Calculated properties

PBE gives RuY2H2 (No. 139) a unit cell volume of 150.6 Å³, a number of formula units Z of 2 and a volume per atom of 15.06 Å³.

rev-vdW-DF2 predicts that ZrSSe (No. 11) has a unit cell volume of 144.6 Å³ and a number of atoms in the cell of 6.

PET-OMAD-S (machine-learned potential) gives In3N2P (No. 119) a unit cell volume (12 atoms) of 221.1 Å³.

r²SCAN gives TiSi2N4 (No. 164) a unit cell volume (Z = 1) of 73.08 Å³.

SevenNet-l3i5 (machine-learned potential) predicts that GaRuF6 (No. 148) has a unit cell volume (hexagonal axes) of 306.9 Å³, a number of formula units Z of 3 and a volume per atom of 12.79 Å³.

MS-PBEl gives InNi2CoSb (No. 156) a unit cell volume of 76.19 Å³, a number of formula units Z of 1 and a volume per atom of 15.24 Å³.

PET-MAD-S 1.6 (machine-learned potential) predicts that Ga5Ir2 (No. 15) has a unit cell volume of 457.9 Å³ and a number of atoms in the cell of 28.

MACE-MPA-0 (machine-learned potential) predicts that SiC4 (No. 160) has a unit cell volume (hexagonal axes, 30 atoms) of 227.2 Å³.

optPBE-vdW predicts that CdFrI2Cl (No. 123) has a unit cell volume (Z = 1) of 197.7 Å³.

r²SCAN gives Ti2MnNiN4 (No. 13) a unit cell volume (Z = 4) of 333.4 Å³ and a volume per atom of 10.42 Å³.

PBE gives Cs4ClBr3 (No. 65) a unit cell volume of 654.9 Å³ and a number of formula units Z of 2.

r²SCAN+rVV10 gives LiNaTeO4 (No. 13) a unit cell volume of 168.0 Å³ and a number of atoms in the cell of 14.